formula, space group, system, method, result, experiment
CsRbV2F6, Fm-3m, -, r²SCAN+U, magnetic moment per atom 0.00 Bohr magnetons per atom, -
Cs2CaF4, "I4/mmm, No. 139", -, r²SCAN, ε_inf 2.24; minimum optical vibrational frequency 54 cm^-1; highest zone-centre phonon wavenumber with the longitudinal-optical (LO) correction 443 cm^-1, -
w-boron nitride, "P63mc, No. 186", (10-10)-plane biaxial strain: -1.2%, PBEsol, longitudinal sound velocity v_l (polycrystalline) 16.35 km s⁻¹; transverse sound velocity v_t of the polycrystalline aggregate 10.63 km s⁻¹; Debye temperature from elastic constants 1937 K, "unstrained BN (w-BN (wurtzite), P63mc): Debye temperature 1460 K; unstrained BN (wurtzite, P63mc): longitudinal speed of sound 16000 m/s, or 16 km/s (orientational average, inelastic X-ray scattering), transverse speed of sound 11.45 km/s (orientational average, inelastic X-ray scattering)"
Zr2CN, P4/mmm, "Cl substituting for C, 1 in 8", r²SCAN, length of lattice vector a 3.316 angstrom; c-axis length 4.688 angstrom; average of the 6 shortest interatomic distances from the doping site 2.542 angstrom; change in average atomic volume 2.665 %, -